Simulation summary

La<sub>7</sub>Ag<sub>2</sub>Te<sub>2</sub> (No. 44); r2SCAN meta-GGA; mean net atomic charge of La from Bader analysis 0.96 e; mean net atomic charge of Ag from Bader analysis -1.85 e; mean net atomic charge of Te from Bader analysis -1.52 e
KFeIrP<sub>2</sub> (No. 119); r2SCAN meta-GGA; mean net atomic charge of K from Bader analysis 0.80 e; mean net atomic charge of Fe from Bader analysis 0.60 e; mean net atomic charge of Ir from Bader analysis -0.48 e; mean net atomic charge of P from Bader analysis -0.46 e
Zr<sub>2</sub>Ag<sub>2</sub>GeSiAs<sub>2</sub> (No. 115); r2SCAN meta-GGA; mean net atomic charge of Zr from Bader analysis 1.63 e; mean net atomic charge of Ag from Bader analysis 0.02 e; mean net atomic charge of Ge from Bader analysis -0.67 e; mean net atomic charge of Si from Bader analysis -0.56 e; mean net atomic charge of As from Bader analysis -1.04 e
La2Rh4GeSi3 (P-4m2); r2SCAN meta-GGA; mean net atomic charge of La from Bader analysis 1.59 e; mean net atomic charge of Rh from Bader analysis -1.04 e; mean net atomic charge of Ge from Bader analysis 0.06 e; mean net atomic charge of Si from Bader analysis 0.30 e
ThSiO<sub>4</sub> (No. 141); r2SCAN meta-GGA; mean net atomic charge of Th from Bader analysis 2.89 e; mean net atomic charge of Si from Bader analysis 3.31 e; mean net atomic charge of O from Bader analysis -1.55 e
TaNbRuRh (No. 119); r2SCAN meta-GGA; mean net atomic charge of Ta from Bader analysis 1.12 e; mean net atomic charge of Nb from Bader analysis 1.10 e; mean net atomic charge of Ru from Bader analysis -1.08 e; mean net atomic charge of Rh from Bader analysis -1.14 e
RhGeO<sub>4</sub> (No. 109); r2SCAN meta-GGA; mean net atomic charge of Rh from Bader analysis 1.71 e; mean net atomic charge of Ge from Bader analysis 2.56 e; mean net atomic charge of O from Bader analysis -1.07 e
Mg5Ag2 (C2/c); r2SCAN meta-GGA; mean net atomic charge of Mg from Bader analysis 1.31 e; mean net atomic charge of Ag from Bader analysis -3.27 e
C4H6EuN3O7 (No. 154); r2SCAN+rVV10; mean net atomic charge of Eu from Bader analysis 2.23 e; mean net atomic charge of C from Bader analysis 1.12 e; mean net atomic charge of O from Bader analysis -1.26 e; mean net atomic charge of N from Bader analysis -0.56 e; mean net atomic charge of H from Bader analysis 0.63 e
TiPdZn6 (Amm2); r2SCAN meta-GGA; mean net atomic charge of Ti from Bader analysis 1.20 e; mean net atomic charge of Pd from Bader analysis -0.55 e; mean net atomic charge of Zn from Bader analysis -0.11 e
TlYGeTe3 (P21/m); r2SCAN+rVV10; mean net atomic charge of Tl from Bader analysis 0.51 e; mean net atomic charge of Y from Bader analysis 1.84 e; mean net atomic charge of Ge from Bader analysis 0.33 e; mean net atomic charge of Te from Bader analysis -0.89 e
CuZnSi<sub>2</sub>O<sub>6</sub> (No. 15); r2SCAN+U; mean net atomic charge of Cu from Bader analysis 1.32 e; mean net atomic charge of Zn from Bader analysis 1.37 e; mean net atomic charge of Si from Bader analysis 3.33 e; mean net atomic charge of O from Bader analysis -1.56 e
Ra<sub>2</sub>NbVO<sub>6</sub> (No. 139); r2SCAN+U; mean net atomic charge of Ra from Bader analysis 1.62 e; mean net atomic charge of Nb from Bader analysis 2.77 e; mean net atomic charge of V from Bader analysis 1.97 e; mean net atomic charge of O from Bader analysis -1.33 e
Pd<sub>14</sub>SbAs (No. 38); r2SCAN meta-GGA; mean net atomic charge of Pd from Bader analysis -0.07 e; mean net atomic charge of Sb from Bader analysis 0.76 e; mean net atomic charge of As from Bader analysis 0.21 e
Sn6Fe6Tm (P6/mmm); r2SCAN meta-GGA; mean net atomic charge of Tm from Bader analysis 1.46 e; mean net atomic charge of Fe from Bader analysis 0.01 e; mean net atomic charge of Sn from Bader analysis -0.25 e
Ni<sub>15</sub>Ti<sub>4</sub>O<sub>24</sub> (No. 164); r2SCAN+U; mean net atomic charge of Ni from Bader analysis 1.35 e; mean net atomic charge of Ti from Bader analysis 2.28 e; mean net atomic charge of O from Bader analysis -1.22 e
KTl<sub>2</sub>PbCl<sub>5</sub> (No. 36); r2SCAN+rVV10; mean net atomic charge of K from Bader analysis 0.85 e; mean net atomic charge of Tl from Bader analysis 0.74 e; mean net atomic charge of Pb from Bader analysis 1.31 e; mean net atomic charge of Cl from Bader analysis -0.73 e
InHf<sub>2</sub>Te<sub>4</sub> (No. 10); r2SCAN+rVV10; mean net atomic charge of In from Bader analysis 0.62 e; mean net atomic charge of Hf from Bader analysis 1.73 e; mean net atomic charge of Te from Bader analysis -1.02 e
CsAlGeO4 (Imm2); r2SCAN meta-GGA; mean net atomic charge of Cs from Bader analysis 0.88 e; mean net atomic charge of Al from Bader analysis 2.57 e; mean net atomic charge of Ge from Bader analysis 2.53 e; mean net atomic charge of O from Bader analysis -1.50 e
Na<sub>5</sub>EuTaAs<sub>4</sub> (No. 9); r2SCAN+rVV10; mean net atomic charge of Na from Bader analysis 0.82 e; mean net atomic charge of Eu from Bader analysis 1.34 e; mean net atomic charge of Ta from Bader analysis 1.32 e; mean net atomic charge of As from Bader analysis -1.69 e
Sr<sub>3</sub>Ga<sub>2</sub>SnSi (No. 44); r2SCAN meta-GGA; mean net atomic charge of Sr from Bader analysis 1.34 e; mean net atomic charge of Ga from Bader analysis -0.61 e; mean net atomic charge of Sn from Bader analysis -1.37 e; mean net atomic charge of Si from Bader analysis -1.43 e
Sc<sub>4</sub>Pt<sub>2</sub>AgAu (No. 166); r2SCAN meta-GGA; mean net atomic charge of Sc from Bader analysis 1.65 e; mean net atomic charge of Pt from Bader analysis -2.02 e; mean net atomic charge of Ag from Bader analysis -0.98 e; mean net atomic charge of Au from Bader analysis -1.58 e
Ni<sub>5</sub>P<sub>4</sub> (No. 186); r2SCAN meta-GGA; mean net atomic charge of Ni from Bader analysis 0.18 e; mean net atomic charge of P from Bader analysis -0.23 e
Sm<sub>2</sub>SiO<sub>4</sub>Te (No. 57); r2SCAN meta-GGA; mean net atomic charge of Sm from Bader analysis 2.13 e; mean net atomic charge of Si from Bader analysis 3.29 e; mean net atomic charge of O from Bader analysis -1.60 e; mean net atomic charge of Te from Bader analysis -1.16 e